Computed values

r2SCAN+rVV10 gives Sr2CaGa2S5F2 (I-4m2) a unit-cell volume (Z = 2) of 509.5 Å³. DFT (r2SCAN) predicts that Ba8ScHf3Ta4O24 (Pm-3m) has a unit-cell volume (Z = 1) of 563.6 Å³. DFT (r2SCAN) gives monoclinic Ba1 Mg3 O4 (Cm) a unit-cell volume of 237.1 Å³ and a number of atoms in the cell of 16. PET-MAD-S 1.6 (machine-learned potential) predicts that cubic BaTiO<sub>3</sub> (Pm-3m) has a unit-cell volume of 63.70 Å³ and a number of atoms in the cell of 5. r2SCAN+rVV10 gives triclinic C2 Cu4 Mn1 S2 (P-1) a unit-cell volume of 1026 Å³ and a number of formula units Z of 8. hybrid DFT (HSE06) gives Hg7S2Se2Te3 (R3m) a unit-cell volume (hexagonal axes) of 1298 Å³ and a number of atoms in the cell of 42. DFT (r2SCAN) predicts that monoclinic Ba4 Mo3 O10 (P2<sub>1</sub>) has a unit-cell volume of 520.5 Å³ and a number of atoms in the cell of 34. DFT (r2SCAN) gives Ni2TiSn (Fm-3m) a unit-cell volume of 223.2 Å³, a number of atoms in the cell of 16 and a volume per atom of 13.95 Å³. DFT (r2SCAN) gives cubic Cs1 Hg1 Mo1 S4 (F-43m) a unit-cell volume (Z = 4) of 1361 Å³. r2SCAN+rVV10 predicts that triclinic F3 O1 Ta1 (P-1) has a unit-cell volume of 265.2 Å³, a number of atoms in the cell of 20 and a volume per atom of 13.26 Å³. r2SCANh predicts that hexagonal Mo3 O8 Zn2 (P6<sub>3</sub>mc) has a unit-cell volume (26 atoms) of 283.1 Å³ and a volume per atom of 10.89 Å³. r2SCAN+rVV10 gives triclinic C<sub>14</sub>H<sub>8</sub>CuF<sub>4</sub>O<sub>5</sub> (P-1) a unit-cell volume (64 atoms) of 676.5 Å³. rev-vdW-DF2 gives Hf2Zr3Se4Te6 (Cm) a unit-cell volume of 845.7 Å³ and a number of formula units Z of 2. r2SCAN+rVV10 predicts that tetragonal ordered ZnTe<sub>0.5</sub>S<sub>0.5</sub> (P-4m2) has a unit-cell volume of 94.00 Å³ and a number of atoms in the cell of 4. PET-OMat-S (machine-learned potential) gives tetragonal As1 Fe2 Ni10 P1 (I4/mmm) a unit-cell volume (28 atoms) of 329.6 Å³. DFT-PBEsol predicts that tetragonal Br5 Cs2 K1 O1 Zr1 (I4mm) has a unit-cell volume (Z = 2) of 685.3 Å³.